trigonal Ge2Sb2S5 (P-3m1) | optB86b-vdW | formation energy: -0.24 eV/atom
tetragonal Au2NdGe2 (I4/mmm) | r²SCAN | formation energy: -0.58 eV/atom